Computed values

crystal	symmetry	method	result
K2AgSnBr6	I4/m	r2SCAN+rVV10	NN Ag–Br separation 2.75 Å; NN Sn–Br separation 2.77 Å; NN K–Br separation 3.42 Å
La8Co3Rh2	C2/m	r²SCAN	NN La–Co separation 2.66 Å; NN La–Rh separation 2.84 Å
V15Pt	Pm-3m	r²SCAN	d_NN(V–V) 2.54 Å; NN V–Pt separation 2.64 Å
Ba3Rh2Au2	C2/m	r²SCAN	d_NN(Rh–Rh) 2.44 Å; NN Rh–Au separation 2.78 Å; NN Ba–Rh separation 3.14 Å
cubic CsPbBr3	Pm-3m	r2SCAN+rVV10	NN Pb–Br separation 2.94 Å; NN Cs–Br separation 4.16 Å
cobalt diphosphide (CoP2)	P2_1/c	r²SCAN	NN Co–P separation 2.19 Å; d_NN(P–P) 2.22 Å
SnF4	I41/a	r²SCAN	NN Sn–F separation 2.02 Å
TlYGeBr6	P312	r2SCAN+rVV10	NN Ge–Br separation 2.80 Å; NN Y–Br separation 2.80 Å; NN Tl–Br separation 3.26 Å
Y6SbP4	Cmcm	r²SCAN	NN Y–P separation 2.71 Å; NN Y–Sb separation 3.06 Å
ZrPtBi	I4/mmm	r2SCAN+rVV10	NN Zr–Pt separation 2.78 Å; NN Zr–Bi separation 3.21 Å
Pt5CuAg2	I4/mmm	r²SCAN	NN Pt–Cu separation 2.71 Å; d_NN(Pt–Pt) 2.71 Å; d_NN(Ag–Ag) 2.76 Å
C11H15N3O2	C2/c	r2SCAN+rVV10	NN C–H separation 1.09 Å; NN C–O separation 1.22 Å; NN C–N separation 1.33 Å; d_NN(C–C) 1.39 Å
FeAgZn	P4/nmm	r²SCAN	d_NN(Fe–Fe) 2.43 Å; NN Fe–Zn separation 2.58 Å; NN Ag–Zn separation 2.72 Å
Sm3DyN4	Pm-3m	r²SCAN	NN Dy–N separation 2.51 Å; NN Sm–N separation 2.51 Å
TaV2Se2S4	P3m1	r2SCAN+rVV10	NN V–S separation 2.39 Å; NN Ta–Se separation 2.56 Å
NiPt8Au2	C2/m	r²SCAN	NN Ni–Pt separation 2.67 Å; d_NN(Pt–Pt) 2.70 Å; NN Pt–Au separation 2.78 Å